DFT results

DFT-PBEsol predicts that rhombohedral HfSn3S6Se2 (R-3m) (remark: doubtful: two programs disagree under PBEsol) has a lattice thermal conductivity perpendicular to the c axis at 300 K of 2.175 W m-1 K-1.